DFT results

formula  symmetry  case  functional  result
MgPdCd  I4mm, tetragonal  -  r²SCAN  ΔE$_{f}$ -0.45 eV per atom
Ca$_{2}$Ag$_{2}$Sn$_{2}$Te$_{5}$  P-3m1, trigonal  gap: HSE06, wavelength: 589, thickness: 500  an independent-particle absorption spectrum (r2SCAN+rVV10, shifted to HSE06's gap)  calculated optical absorption edge minus bandgap 0.31 eV; variation of the optical absorption onset with polarisation 0.09 eV; optical absorption coefficient α at 589 nm 22.56 per μm; theoretical maximum solar cell efficiency for a film 500 nm thick 26.1 %; index of refraction n for 589 nm light 4.87; birefringence at a wavelength of 589 nm 0.407